Simulation summary

r2SCAN meta-GGA run on Y2Sc2Ga2O (I4/mmm) finished: −Re(ε)/Im(ε) at a wavelength of 633 nm = 0.04, α_s (opaque sample) = 47 %, daylight transmittance of a 10 nm film = 34 %, hyperbolic spectral bandwidth Δ(ħω) = 0.00 eV, mean imaginary part of the interband dielectric function from 800 to 2500 nm = 31